DFT results

HfSe$_{2}$ monolayer in contact with MoSi$_{2}$ (110); r2SCAN+rVV10; work of adhesion W$_{adh}$ for rigid separation: 0.722 J/m^2; interfacial spacing: 2.86 Å; WF of the contact: 4.14 eV; sheet-induced vacuum level shift: 0.706 eV
PdSe$_{2}$ monolayer in contact with Ag (110); r2SCAN+rVV10 (remark: the sheet didn't stay whole); work of adhesion W$_{adh}$ for rigid separation: 1.12 J/m^2; interfacial spacing: 1.98 Å; WF of the contact: 4.14 eV
ZrSe$_{2}$ monolayer in contact with Cu (100); r2SCAN+rVV10; work of adhesion W$_{adh}$ for rigid separation: 1.092 J/m^2; interfacial spacing: 2.28 Å; WF of the contact: 4.668 eV; sheet-induced vacuum level shift: 0.374 eV
monolayer GeS on AuIn2(111); r2SCAN+rVV10; work of adhesion W$_{adh}$ for rigid separation: 0.563 J/m^2; interfacial spacing: 2.63 Å; WF of the contact: 4.22 eV; sheet-induced vacuum level shift: -0.0715 eV
monolayer PtSe2 on In(101); r2SCAN+rVV10; work of adhesion W$_{adh}$ for rigid separation: 0.556 J/m^2; interfacial spacing: 2.865 Å; WF of the contact: 3.880 eV; sheet-induced vacuum level shift: 0.809 eV
SnSe monolayer in contact with Cu (100); r2SCAN+rVV10; work of adhesion W$_{adh}$ for rigid separation: 1.195 J/m^2; interfacial spacing: 2.397 Å; WF of the contact: 4.632 eV; sheet-induced vacuum level shift: -0.546 eV
WS$_{2}$ monolayer in contact with Co (0001); r2SCAN+rVV10; work of adhesion W$_{adh}$ for rigid separation: 1.097 J/m^2; interfacial spacing: 2.257 Å; WF of the contact: 5.186 eV; sheet-induced vacuum level shift: -0.635 eV
GeSe monolayer in contact with Ta (111); r2SCAN+rVV10 (remark: the sheet didn't stay whole); work of adhesion W$_{adh}$ for rigid separation: 5.56 J/m^2; WF of the contact: 3.90 eV; sheet-induced vacuum level shift: 0.935 eV